When Sr$_{2}$SiSe$_{5}$ in Cm is calculated with LDA, the cell volume (Z = 2) is 420.0 Å³ and the volume per atom is 26.25 Å³. When C8H14N2O9Sr in C2/c is calculated with r²SCAN+rVV10, the cell volume (Z = 4) is 1220 Å³ and the volume per atom is 8.970 Å³. We ran HSE06 on YAg$_{2}$Pb$_{2}$ in I4/mmm and found that its cell volume (10 atoms) is 253.3 Å³. When TiO in P-6m2 is calculated with r²SCAN+U, the cell volume is 19.36 Å³, the number of atoms in the cell is 2 and the volume per atom is 9.680 Å³. When SrAgSb$_{2}$ in Pnma is calculated with r²SCAN+rVV10, the cell volume (16 atoms) is 446.2 Å³ and the volume per atom is 27.89 Å³. We ran HSE06+D3 on LiZnAl$_{3}$As$_{4}$ in P6$_{3}$mc and found that its cell volume is 362.0 Å³ and its number of atoms in the cell is 18. We ran r²SCAN+rVV10 on C10H12ClNO3 in P21 and found that its cell volume is 489.2 Å³, its number of formula units Z is 2 and its volume per atom is 9.060 Å³. We ran LDA on Ca3NBi in P63/mmc and found that its cell volume (10 atoms) is 234.3 Å³. We ran PBEsol on TaNi$_{5}$ in C2/m and found that its cell volume (Z = 2) is 136.7 Å³. When Ti$_{4}$CoIrAl$_{4}$ in P-1 is calculated with r2SCAN (remark: doubtful: the cells may be in different spin or electronic states, so their differences needn't come from the stated change), the cell volume is 150.7 Å³ and the number of formula units Z is 1. We ran r2SCAN on TaCo$_{4}$Ge$_{4}$ in P2$_{1}$ and found that its cell volume is 998.6 Å³ and its number of formula units Z is 8. We ran r2SCAN on La$_{21}$V$_{8}$C$_{12}$Bi$_{7}$ in Fm-3m and found that its cell volume (Z = 4) is 4748 Å³. When NaAu$_{5}$ in P6/mmm is calculated with PET-OMat-S (machine-learned potential), the cell volume (6 atoms) is 126.5 Å³ and the volume per atom is 21.09 Å³. We ran r²SCAN+rVV10 on double perovskite Sr$_{2}$CdTeO$_{6}$ and found that its cell volume (20 atoms) is 272.4 Å³. When CuPt-ordered GaAlAs$_{2}$ is calculated with SevenNet-0 (machine-learned potential), the cell volume (hexagonal axes) is 283.7 Å³, the number of atoms in the cell is 12 and the volume per atom is 23.64 Å³. We ran vdW-DF2 on MgTiCdGa in Pmmm and found that its cell volume is 77.42 Å³ and its number of formula units Z is 1. We ran HSE06 on HgPb$_{4}$Se$_{5}$ in R-3m and found that its cell volume (hexagonal axes) is 841.1 Å³ and its number of formula units Z is 3. When Al$_{2}$Cu in P4/mmm is calculated with PBEsol, the cell volume (3 atoms) is 47.81 Å³. When In$_{3}$Se$_{4}$ in R-3m is calculated with r2SCAN, the cell volume (hexagonal axes) is 548.3 Å³, the number of formula units Z is 3 and the volume per atom is 26.11 Å³. We ran HSE06 on NiCu$_{2}$Sn$_{4}$ in C2/m and found that its cell volume is 266.7 Å³ and its number of formula units Z is 2. When Heusler ZrRu$_{2}$Sn is calculated with MS-PBEl, the cell volume is 265.4 Å³ and the number of formula units Z is 4. When Zn$_{6}$TiO$_{8}$ in Fm-3m is calculated with rigid-ion Morse (force field), the cell volume (60 atoms) is 593.2 Å³ and the volume per atom is 9.886 Å³. We ran HSE12s on BaSrBi$_{2}$O$_{2}$Se$_{3}$ in Cm and found that its cell volume (18 atoms) is 464.7 Å³. We ran PBEsol on TiCoAl2 in P4/mmm and found that its cell volume (Z = 1) is 54.61 Å³.